Calculated properties

* cubic SrAu₄Sb (F-43m): DFT-r2SCAN states at the Fermi level per eV per atom of its element (Sr 4d) 0.19, states at the Fermi level per eV per atom of its element (Au 5d) 0.067, states at the Fermi level per eV per atom of its element (Sb 5s) 0.087, states at the Fermi level per eV per atom of its element (Sb 5p) 0.76
* orthorhombic Ca₄GaAl₃ (Pmm2): DFT-r2SCAN states at the Fermi level per eV per atom of its element (Ca 3d) 0.35, states at the Fermi level per eV per atom of its element (Ga 4s) 0.022, states at the Fermi level per eV per atom of its element (Ga 4p) 0.47, states at the Fermi level per eV per atom of its element (Al 3p) 0.45
* tetragonal ScRh₂Si (I4/mmm): DFT-r2SCAN plasma frequency 4.90 eV, rms Fermi velocity 7.01 ×10⁵ m/s, resistivity times mean free path 14.7 ×10⁻¹⁶ Ω m², lowest plasma frequency 2.13 eV, highest plasma frequency 7.94 eV, resistivity times mean free path along best axis 5.79 ×10⁻¹⁶ Ω m²
* trigonal Ta₃Co₇NiAl (P3m1): DFT-PBEsol magnetic moment 0.18 μB per atom
* WTiMo2Te8 (Pmm2), at 0.5 GPa: rVV10 density of states within about 0.4 eV of the Fermi level 0.489 states/eV per atom
* Ag (100) deposited on ZrC (100), coincidence cell 2: r²SCAN+rVV10 work of separation 1.59 J/m², shortest distance across 2.31 Å, contact potential 0.182 eV
* BaHfF6 (Cmme), interstitial H: DFT-HSE06 transition level above valence band (+1/-1) 6.39 eV, transition level below conduction band (+1/-1) 3.14 eV
* trigonal BaMgCdCl₆ (P-31c): r²SCAN+rVV10 nearest neighbours (Mg–Cl) 2.51 Å, nearest neighbours (Cd–Cl) 2.62 Å, nearest neighbours (Ba–Cl) 3.07 Å
* monoclinic Zn(NO₃)₂·2H₂O (P2₁/c), conduction electrons: r²SCAN + SOC (remark: The electrons are so heavy that they may hop rather than move in bands, which the calculation assumes) Seebeck coefficient at 600 K (doping 1e+18 per cm³) -806 μV/K, Seebeck coefficient at 600 K (doping 1e+19 per cm³) -607 μV/K, Seebeck coefficient at 600 K (doping 1e+20 per cm³) -408 μV/K, Seebeck coefficient at 600 K (doping 1e+21 per cm³) -208 μV/K
* trigonal Fr₃AmSb₂O₆ (P-3m1): DFT-r2SCAN electrons per atom (filled shells, Sb 5p) 1.8, band centre from the valence band top (filled shells, Sb 5p) -4.29 eV, electrons per atom (filled shells, O 2p) 5.0, band centre from the valence band top (filled shells, O 2p) -3.36 eV
* monoclinic TaMoAu (C2/m): DFT-r2SCAN magnetic moment 0.00 μB per atom
* hexagonal Pt₂SnSb (P-6m2): DFT-r2SCAN reflectance (450 nm) 60 %, reflectance (550 nm) 61 %, reflectance (633 nm) 59 %, reflectance (650 nm) 60 %
* orthorhombic Co₄W₂Si₃Ge (Amm2): r²SCAN+rVV10 volume 12.3 Å³ per atom
* LuAgS2 (I41md): r²SCAN+rVV10 formation energy -1.50 eV per atom
* monoclinic La₄SbTe₂Se (P2/m): DFT-PBEsol volume 31.5 Å³ per atom
* trigonal Ba₃Ge₆O₉N₄ (P3): DFT-r2SCAN strongest infrared line 735 cm-1, strongest infrared line's intensity 4494 km/mol, total infrared intensity 14551 km/mol, highest polar longitudinal frequency 892 cm-1